First-principles data

Calculations on the 193Ir Mössbauer spectrum of ScIrF₆ (space group #148) with DFT (r2SCAN) yield an Ir isomer shift relative to Ir metal of -3.26 mm/s.

With r2SCAN+rVV10, we obtain for bilayer NbCoTe₄ (remark: this method failed a lab check: work of separation) a work of adhesion of 0.359 J/m^2.

With DFT (r2SCAN), we obtain for TiW₄ (space group #12) a ρ of 16.40 g cm⁻³, a decomposition energy (negative if stable) of 28 meV per atom, a cohesive energy (E_coh) of 7.37 eV/atom and a total DOS at the Fermi energy of 0.55 per eV per atom.

Calculations on Ba₃Rh₂WO₉ (space group #194) with DFT (r2SCAN) yield a Frohlich coupling strength for holes of 3.32, a hole polaron stabilization energy of 173 meV and an averaged LO-phonon energy ELO of 50 meV.

With r2SCAN+rVV10, we obtain for K₂Bi₈Se₁₃ (space group #12) (300 K) a lattice thermal conductivity (κl) along [100] of 0.82 W/(m K), a b-axis lattice thermal conductivity of 1.6 W/(m K) and a lattice thermal conductivity κl in the c direction of 0.53 W/(m K). Experimentally, K2Bi8Se13 (β, P21/m) has a thermal conductivity of 1.28 W/(m K) (298 K).

Calculations on CuPS (space group #62) with r2SCAN+rVV10 (remark: without scattering by electrons) yield an average lattice thermal conductivity κL at 300 K without isotope scattering (Boltzmann transport equation, r2SCAN) of 11.16 W/(m K).

Calculations on Li₃Pt₂Si (space group #141) with DFT (r2SCAN) yield an unscreened Drude plasma frequency ħω_p of 4.82 eV, a smallest principal Drude plasma energy ħω_p of 3.73 eV, an energy of the lowest-lying plasmon of 13.30 eV, a −ε1/ε2 at 633 nm of 0.56, a solar absorptance αs (opaque) of 35 % and a visible light transmission (VLT) through a 10 nm film of 32 %.

Calculations on HgNpO₂(TeO₃)₂ (space group #12) with r2SCAN+rVV10 yield an in-plane electron effective mass of 3.2 mₑ, a DOS effective mass md* of the conduction band of 9.7 mₑ, a conduction band effective density of states Nc at 300 K of 7.6e+20 cm^-3, an energy difference from the first conduction band to the next with the same spin of 0.11 eV, a valence band DOS mass of 33 mₑ and an effective density of states at the valence band edge at 300 K of 4.7e+21 cm^-3.

With DFT (r2SCAN), we obtain for Mn₃FeGe₃ (space group #36) a formation energy per atom of -0.1 eV/atom.

Calculations on electrons as charge carriers in BaTe₂ (space group #62) with HSE06 with spin–orbit coupling yield a Seebeck coefficient at 900 K and a carrier concentration of 1e+18 cm⁻³ of -239 μV/K, a Seebeck coefficient at 900 K and a carrier concentration of 1e+19 cm⁻³ of -409 μV/K, a Seebeck coefficient at 900 K and a carrier concentration of 1e+20 cm⁻³ of -244 μV/K and a Seebeck coefficient at 900 K and a carrier concentration of 1e+21 cm⁻³ of -74 μV/K.

Calculations on SrMg₂F₆ (space group #162) with DFT (r2SCAN) yield a vib. free energy (50 K) of 53 meV per atom, a vib. free energy (100 K) of 51 meV per atom, a vib. free energy (200 K) of 40 meV per atom, a vib. free energy (298 K) of 21 meV per atom, a vib. free energy (600 K) of -78 meV per atom and a vib. free energy (1000 K) of -266 meV per atom.

Calculations on K₄HfS₄ (space group #2) with r2SCAN+rVV10 shifted to the HSE06 gap yield a n∞ of 1.86, a high-frequency dielectric constant of 3.48, a real refractive index (589 nm) of 1.93, a static electronic birefringence of 0.030, a birefringence at a wavelength of 589 nm of 0.035 and an Abbe number of 19.

Calculations on NdMgPt (11-20) (space group #189) (outermost layer a half-occupied layer of Mg, subsurface 2 Mg) with DFT (r2SCAN) yield a vacuum work function of 3.3 eV.

With PET-OMAD-S (machine-learned potential), we obtain for 2H-SiC (space group #186) (sheared by +3.6% between the [11-20] and [1-100] axes) a softest optical mode frequency at q = 0 (negative if unstable) of 256.5 cm-1.

With hybrid DFT (HSE06), we obtain for La2OsO5 (space group I4/m) a calculated band gap Eg of 1.9 eV.

Calculations on Mg3ZnGa (space group C2/m) with DFT (r2SCAN) yield an average QTAIM atomic volume of Mg of 7.8 Å^3, an average QTAIM atomic volume of Zn of 35.5 Å^3 and an average QTAIM atomic volume of Ga of 38.8 Å^3.

Calculations on NbV₆Mo₁₂ (space group #2) with DFT (r2SCAN) yield an average QTAIM atomic volume of Nb of 15.1 Å^3, an average QTAIM atomic volume of V of 11.2 Å^3 and an average QTAIM atomic volume of Mo of 16.8 Å^3.

With HSE06+D3, we obtain for Cs₄Ge(P₂Se₆)₂ (space group #29) a calculated minimum direct band gap of 2.17 eV.

Calculations on SnSe₂ (space group #43) (wavelength: 470, thickness: 400, diameter: 20, bias: 0.8, gap: HSE06, bands: semilocal, shift: -0.28) with AMSET (on r2SCAN's bands) (remark: with an input set by hand) yield an electron mobility in the photodiode of 70.2 cm²/(V s) and a photodiode hole mobility μh of 0.4 cm²/(V s).

With DFT (LDA), we obtain for NiAs-type ScTe (under uniaxial strain of +3% in the [11-20] direction) a softest optical mode frequency at q = 0 (negative if unstable) of 123.7 cm-1.

With r2SCAN+rVV10, we obtain for non-crystalline As₁₀Se₆₂Te₂₈ a mass density of 4.813 g cm⁻³, a ⟨CN⟩ of 2.207 and a bond length (mean) of 2.520 Å.

Calculations on HfTiO₄ (110) (space group #109) (outermost layer 2 O, subsurface HfTi, from the bulk band edges) with DFT (r2SCAN) yield a surface EA of 4.9 eV.

Calculations on Mg3Au2In (space group Pmc21) with DFT (r2SCAN) yield a color coordinate L* of 89, a CIE a* of 2, a CIELAB b* of 0.00 and a CIELAB chroma C* of 2.

With DFT (r2SCAN), we obtain for Cu₁₀GaAl₆ (space group #162) a reflectivity at 450 nm of 66 %, a reflectivity at 550 nm of 63 %, a reflectivity at 633 nm of 61 % and a reflectivity at 650 nm of 61 %.